Computed values

NaCl-type calcium telluride; HSE06 hybrid DFT; magnetic moment: 0.00 μB/formula unit
orthorhombic MnCrAs2 (Pmn21); HSE06 hybrid DFT (remark: doubtful: it relaxed to a cell whose proportions differ from the given one's by over 8%); magnetic moment: 7.02 μB/formula unit
tetragonal Hf3O4H4 (I4/mmm); r2SCAN meta-GGA; magnetic moment: 0.00 μB/formula unit
tetragonal MnKF2Cl2 (P4/mmm); r2SCAN meta-GGA; magnetic moment: 4.00 μB/formula unit